Simulation summary

Formula & Symmetry & Functional & Remark & Result \\
\hline
Zn$_2$TeO$_5$ & No. 15 & r2SCAN meta-GGA & - & conventional cell volume (32 atoms) 357.4 Å³; volume per atom 11.17 Å³ \\
Sr$_2$BiFeO$_6$ & No. 225 & DFT (PBEsol) & not the ground state; doubtful & unit cell volume (40 atoms) 533.1 Å³; volume per atom 13.33 Å³ \\